DFT results

Calculations on TaAu3S3Te (R3m, rhombohedral) with r2SCAN yield an effective mass of electrons of 0.25 m₀.